FePt₃Pd₈ (P2/m) was studied in r²SCAN (remark: another spin order may be lower), where its net magnetic moment equals 7.11 μB per formula unit.

Ti₃O₂ (R3̄c) was studied in r²SCAN, where its net magnetic moment equals 0.00 μB per formula unit.

MnMoN2 (P63/mmc) was studied in r²SCAN, where its net magnetic moment equals 0.00 μB per formula unit.

Within r²SCAN, Ti₆CN₆ (R3̄) is found to have a net magnetic moment of 0.00 μB per formula unit.